Simulation summary

* MgScInTe3 (Cmcm): r2SCAN+rVV10 (remark: has imaginary modes) min. phonon freq. (imag. as negative) -15 cm-1, highest phonon frequency ω_max 308 cm-1, highest zone-centre LO frequency 307 cm-1
* Tl2CaMgCl6 (thallium calcium magnesium chloride) (C2/m): hybrid DFT (HSE06) computed direct band gap 5.08 eV, computed SOC-corrected band gap 4.73 eV, computed smallest direct gap including spin–orbit coupling (SOC) 4.80 eV
* BaSrNiSbO6 (F-43m): optB88-vdW average DOS within approximately ±0.4 eV of the Fermi level 0.469 states/eV per atom
* YSc3O6 (yttrium scandium oxide) (Ia-3), Zr_Y center: hybrid DFT (HSE06) ZPL energy for hole capture by the 0 charge state 5.06 eV, E_rel (h⁺ capture at q = 0) 1.01 eV, mean phonon energy ħω for hole capture at q = 0 70 meV, Huang–Rhys factor (lower bound) for hole capture in the 0 charge state 14.4, classical activation energy for non-radiative capture of a hole by the defect with charge 0 4.09 eV, emission maximum assuming radiative hole capture by a center of charge 0 4.06 eV
* SrAuSi3 (I4mm): r2SCAN+D4 longitudinal sound speed cl 4.95 km s⁻¹, transverse speed of sound 2.74 km s⁻¹, TD 338 K [experiment: Debye temperature = 410 K (BaNiSn3 type, polycrystal, calorimetric, specific heat)]
* BaP3 (barium phosphide) (C2/m), +1% biaxial strain in the (100) plane: DFT-PBEsol computed smallest direct gap 0.577 eV
* Y2WCrSi2C (Cm): DFT (r2SCAN) Vzz at the C nucleus -3.02 ×10²¹ V/m², C-site field-gradient asymmetry parameter 0.53
* Rb4UBr7 (rubidium uranium bromide) (C2/m): r2SCAN+U net magnetic moment μ 0.25 μB per atom
* Sr2RuN3 (C2/c): DFT (r2SCAN) strontium 4d density of states at the Fermi energy per eV per strontium atom 0.21, ruthenium 4d density of states at the Fermi energy per eV per ruthenium atom 1.20, nitrogen 2p density of states at the Fermi energy per eV per nitrogen atom 0.40
* CdTiO3 (Pna21): r2SCAN shifted to the HSE06 gap RI at 589 nm (along a) 2.42, index of refraction for b-polarized light (589 nm) 2.44, index of refraction along c at a wavelength of 589 nm 2.41
* RbAgCu2Br4 (rubidium silver copper bromide) (I222): r2SCAN+rVV10 energy spacing of the two uppermost valence bands 0.69 eV
* magnesium oxide (MgO), V_Mg-V_Mg: DFT (r2SCAN) (remark: the host may rearrange around v_Mg–v_Mg(+1); a lower state of v_Mg–v_Mg(+1) may be missing) Eb for (V_Mg–V_Mg)^{1+} from V_Mg^{0} + V_Mg^{1+} (isolated defects minus complex) 0.24 eV